Calculated properties

r²SCAN run on Y5Si4 in P4_12_12, no. 92 finished: magnetization = 0.056 T, electron spin polarisation at εF = 1 %
r²SCAN run on Ba2Sr6Pt in Fm-3m, no. 225 finished: magnetization = 0.010 T, electron spin polarisation at εF = 6 %
r²SCAN run on NiPd8Au2 in P-1 finished: magnetization = 0.22 T, electron spin polarisation at εF = -59 %
r²SCAN run on Zr6MnAu in I4/mmm, no. 139 finished: magnetization = 0.16 T, electron spin polarisation at εF = -18 %